First-principles data

[r²SCAN+rVV10] POF (P21, No. 4): electron density of states mass = 3.7 m_e, effective density of conduction states at 300 K = 1.8e+20 per cm³, distance to the next conduction band = 0.56 eV, hole mass = 1.1 m_e, hole density of states mass = 2.5 m_e, effective density of valence states at 300 K = 1e+20 per cm³
[r²SCAN+U] PtCoAgO4 (Imma, No. 74): electron density of states mass = 2.7 m_e, effective density of conduction states at 300 K = 1.1e+20 per cm³, distance to the next conduction band = 0.17 eV, hole mass = 6.1 m_e, hole density of states mass = 13 m_e, effective density of valence states at 300 K = 1.1e+21 per cm³